## BaLaMgRuO6 in I-4, No. 82, start: r²SCAN
spin-polarised G0W0@r2SCAN results
E(lowest empty d) − E_CBM (G0W0, r2SCAN starting point): 0.00 eV